Li6Mg3CrGe2O12 [P1]
functional: r²SCAN+U
remark: the magnetic order is undecided
largest atomic moment: 1.54 μB
magnetisation: 0.09 T
lead of parallel spins over the best other order: 0.0 meV per magnetic atom

MnNi₂₃Sn₈ [Amm2, orthorhombic]
functional: r2SCAN
largest atomic moment: 3.59 μB
magnetisation: 0.13 T
size of the spin polarisation at Fermi level: 8 %
lead of parallel spins over the best other order: 4 meV per magnetic atom

La₂HfO₄ [Pmm2, orthorhombic]
functional: r2SCAN
largest atomic moment: 0.09 μB
magnetisation: 0.05 T
size of the spin polarisation at Fermi level: 93 %

BiMnF₆ [P2₁/m, monoclinic]
functional: r²SCAN+U+rVV10
remark: the magnetic order is undecided
largest atomic moment: 3.29 μB
magnetisation: 0.45 T
lead of parallel spins over the best other order: 0.0 meV per magnetic atom

KBaGd2ONI4 [C2/m]
functional: r²SCAN+rVV10
largest atomic moment: 6.83 μB
magnetisation: 0.00 T
lead of parallel spins over the best other order: -9 meV per magnetic atom

GdGaO3 [Pnma]
functional: r2SCAN
largest atomic moment: 6.86 μB
magnetisation: 0.00 T
lead of parallel spins over the best other order: -2 meV per magnetic atom

Cr3SnS8 [R-3m]
functional: r2SCAN
remark: the magnetic order is undecided
largest atomic moment: 2.49 μB
magnetisation: 0.31 T
size of the spin polarisation at Fermi level: 71 %
lead of parallel spins over the best other order: 1 meV per magnetic atom

Co2CuGe3 [P4/mmm]
functional: r2SCAN
largest atomic moment: 0.85 μB
magnetisation: 0.00 T
size of the spin polarisation at Fermi level: 0.00 %
lead of parallel spins over the best other order: -9 meV per magnetic atom

Sm₄EuNi₃C [Cmcm, orthorhombic]
functional: r2SCAN
remark: 4f moments left out; the magnetic order is undecided
largest atomic moment: 7.13 μB
magnetisation: 0.44 T
size of the spin polarisation at Fermi level: 15 %
lead of parallel spins over the best other order: 0.0 meV per magnetic atom

SrV₄O₉ [P4/n, tetragonal]
functional: HSE06
largest atomic moment: 0.68 μB
magnetisation: 0.00 T
lead of parallel spins over the best other order: -7 meV per magnetic atom

Ni3IrO8 [P2/m]
functional: r2SCAN
largest atomic moment: 0.81 μB
magnetisation: 0.23 T
size of the spin polarisation at Fermi level: 48 %
lead of parallel spins over the best other order: 21 meV per magnetic atom

K₇Nb₄Se₁₂ [P6̄2m, hexagonal]
functional: r²SCAN+rVV10
remark: the magnetic order is undecided
largest atomic moment: 0.64 μB
magnetisation: 0.05 T
size of the spin polarisation at Fermi level: 100 %
lead of parallel spins over the best other order: 1 meV per magnetic atom

Sc₃Zr₅Ti [P6̄2m, hexagonal]
functional: r2SCAN
remark: the magnetic order is undecided
largest atomic moment: 0.62 μB
magnetisation: 0.00 T
size of the spin polarisation at Fermi level: 0.00 %
lead of parallel spins over the best other order: -6 meV per magnetic atom

YMnB₄ [Pbam, orthorhombic]
functional: r2SCAN
largest atomic moment: 2.22 μB
magnetisation: 0.00 T
size of the spin polarisation at Fermi level: 0.00 %
lead of parallel spins over the best other order: -18 meV per magnetic atom

V2SF4 [P4/nmm]
functional: r²SCAN+U
largest atomic moment: 1.50 μB
magnetisation: 0.00 T
lead of parallel spins over the best other order: -3 meV per magnetic atom

SiN2O7 [P-1]
functional: r²SCAN+rVV10
remark: the magnetic order is undecided
largest atomic moment: 0.57 μB
magnetisation: 0.09 T
lead of parallel spins over the best other order: 0.0 meV per magnetic atom

Fe₆Pd [P4/nmm, tetragonal]
functional: r2SCAN
remark: the magnetic order is undecided
largest atomic moment: 3.15 μB
magnetisation: 0.00 T
size of the spin polarisation at Fermi level: 0.00 %
lead of parallel spins over the best other order: -1 meV per magnetic atom

Ni₂CrWO₈ [P1, triclinic]
functional: r2SCAN
largest atomic moment: 1.54 μB
magnetisation: 0.00 T
lead of parallel spins over the best other order: -21.2 meV per magnetic atom

NiScAlS4 [Cmc21]
functional: r²SCAN+rVV10
largest atomic moment: 1.44 μB
magnetisation: 0.00 T
lead of parallel spins over the best other order: -17 meV per magnetic atom

MgTcSi₆₂ [R3m, rhombohedral]
functional: r²SCANh
remark: the magnetic order is undecided
largest atomic moment: 2.34 μB
magnetisation: 0.03 T

NiSc₃O₆ [P3̄m1, trigonal]
functional: r²SCAN+U
remark: the magnetic order is undecided
largest atomic moment: 1.44 μB
magnetisation: 0.10 T
size of the spin polarisation at Fermi level: 100 %
lead of parallel spins over the best other order: 0.0 meV per magnetic atom

Ni₂Ge₃O₈ [C2/m, monoclinic]
functional: r²SCAN+U
largest atomic moment: 1.68 μB
magnetisation: 0.00 T
lead of parallel spins over the best other order: -2 meV per magnetic atom

CuPt₂ScO₆ [P1̄, triclinic]
functional: r2SCAN
largest atomic moment: 0.64 μB
magnetisation: 0.00 T
lead of parallel spins over the best other order: -19 meV per magnetic atom

Mn₄Fe₂Ga₃ [I4/mmm, tetragonal]
functional: r2SCAN
largest atomic moment: 3.61 μB
magnetisation: 0.44 T
size of the spin polarisation at Fermi level: 11 %
lead of parallel spins over the best other order: -7 meV per magnetic atom

Cu2TiO3(SeO3) [P-1]
functional: r²SCAN+rVV10
largest atomic moment: 0.66 μB
magnetisation: 0.00 T
lead of parallel spins over the best other order: -8 meV per magnetic atom

Zr₂Co₂In [P4/mbm, tetragonal]
functional: r²SCAN+rVV10
largest atomic moment: 1.38 μB
magnetisation: 0.00 T
size of the spin polarisation at Fermi level: 0.00 %
lead of parallel spins over the best other order: -32 meV per magnetic atom

Sr2CoNiGe2N [Cm]
functional: r2SCAN
largest atomic moment: 1.21 μB
magnetisation: 0.00 T
size of the spin polarisation at Fermi level: 0.00 %
lead of parallel spins over the best other order: -11 meV per magnetic atom

La₃V₂O₇ [C2/m, monoclinic]
functional: r2SCAN
largest atomic moment: 1.65 μB
magnetisation: 0.00 T
lead of parallel spins over the best other order: -44 meV per magnetic atom

Cu₃InO₆ [C2/m, monoclinic]
functional: r2SCAN
remark: the magnetic order is undecided
largest atomic moment: 0.60 μB
magnetisation: 0.13 T
size of the spin polarisation at Fermi level: 14 %
lead of parallel spins over the best other order: -11 meV per magnetic atom

RbFe(CO₃)₂ [R3, rhombohedral]
functional: r²SCAN+U+rVV10
largest atomic moment: 4.05 μB
magnetisation: 0.00 T
lead of parallel spins over the best other order: -15 meV per magnetic atom

Fe₂Pd₃ [Cmcm, orthorhombic]
functional: r2SCAN
largest atomic moment: 3.42 μB
magnetisation: 1.24 T
size of the spin polarisation at Fermi level: 49 %
lead of parallel spins over the best other order: 42 meV per magnetic atom

Mn₂Ga₃CrO₈ [R3̄m, rhombohedral]
functional: r²SCAN+U
remark: the magnetic order is undecided
largest atomic moment: 4.05 μB
magnetisation: 0.23 T
lead of parallel spins over the best other order: -20 meV per magnetic atom